First-principles data

1. YGeH (space group Cmcm): r²SCAN cell volume 187.0 Å³, number of atoms in the cell 12
2. Ca₃Pb (space group Pm3̄m): PBE cell volume 131.0 Å³, number of atoms in the cell 4
3. niobium gallium carbide MAX phase: r²SCAN cell volume (8 atoms) 115.5 Å³
4. W₃MoS₄TeSe₃ (space group Pm): rev-vdW-DF2 cell volume 237.8 Å³, number of formula units Z 1
5. Cu₂PdTe₂I₂ (space group P3̄m1): r²SCAN+rVV10 cell volume (7 atoms) 186.4 Å³
6. Nb₂Co₂GeTi (space group Pmc2₁): PBEsol cell volume 170.4 Å³, number of formula units Z 2
7. PdPtNiSi3 (space group R3m): SG4 cell volume (hexagonal axes, 18 atoms) 261.7 Å³, volume per atom 14.54 Å³
8. HfTi3O8 (space group I-42m): PBEsol cell volume 240.5 Å³, number of formula units Z 2
9. MgBeZn₂S₄ (space group P3m1): PET-OMat-S (machine-learned potential) cell volume (Z = 1) 155.8 Å³, volume per atom 19.47 Å³
10. Ba2ZnCdSn2 (space group C2/m): HSE06 cell volume 799.2 Å³, number of formula units Z 4
11. anatase titanium dioxide: CHGNet 0.3.0 (machine-learned potential) cell volume 140.6 Å³, number of formula units Z 4
12. BaGaH₅ (space group Pmn2₁): r²SCAN cell volume 196.4 Å³, number of formula units Z 2, volume per atom 14.03 Å³
13. MnZr3N5 (space group P1): r²SCAN cell volume (Z = 1) 114.8 Å³
14. Sr₂SnPbO₆ (space group I4/m): LDA cell volume 275.1 Å³, number of atoms in the cell 20, volume per atom 13.75 Å³
15. HfSSe (space group P3m1): LDA cell volume (3 atoms) 66.13 Å³
16. KThPt₄ (space group R3̄m): r²SCAN cell volume (hexagonal axes) 719.6 Å³, number of atoms in the cell 36, volume per atom 19.99 Å³
17. Ba₂CeCrS₆ (space group P4/mmm): PET-OMat-S (machine-learned potential) cell volume (10 atoms) 261.8 Å³, volume per atom 26.18 Å³
18. InAlN2 (space group C2/m): PET-MAD-S 1.6 (machine-learned potential) cell volume (24 atoms) 253.6 Å³, volume per atom 10.57 Å³
19. SrCaAu2Zn2 (space group P-3m1): r²SCAN cell volume 140.0 Å³, number of atoms in the cell 6, volume per atom 23.33 Å³
20. CuCd2GaS4 (space group I-42m): r²SCAN cell volume 348.3 Å³, number of atoms in the cell 16, volume per atom 21.77 Å³
21. silver aluminum telluride (space group R3̄m): LDA cell volume (hexagonal axes) 276.5 Å³, number of formula units Z 3
22. SrPd₂As₂ (space group I4/mmm): revTPSS cell volume 195.2 Å³, number of atoms in the cell 10, volume per atom 19.52 Å³
23. SrLa₂Co₃O₉ (space group P1̄): r²SCAN cell volume 337.8 Å³, number of formula units Z 2
24. Zr₂NH (space group P3m1): PBEsol cell volume (Z = 1) 49.04 Å³
25. Ba₄CrHfMo₂O₁₂ (space group R3̄m): r²SCAN cell volume (hexagonal axes) 801.0 Å³, number of formula units Z 3, volume per atom 13.35 Å³
26. NpAsTe (space group P4/nmm): r²SCAN cell volume (Z = 2) 154.1 Å³
27. Pd₂TeSe (space group P6̄m2): r²SCAN cell volume 80.44 Å³, number of atoms in the cell 4
28. Y₇Pt₂Se₂ (space group Imm2): PBEsol cell volume (22 atoms) 539.3 Å³
29. Cs₂SnBrCl₃I₂ (space group Amm2): PBEsol cell volume (36 atoms) 1318 Å³
30. SnSiGe2 (space group C2/m): HISS cell volume 390.0 Å³, number of formula units Z 4
31. HfVW₂Si₄ (space group Pmm2): PET-OMat-S (machine-learned potential) cell volume (8 atoms) 122.7 Å³
32. GeBi4Te7 (space group P-3m1): rev-vdW-DF2 cell volume (Z = 1) 400.2 Å³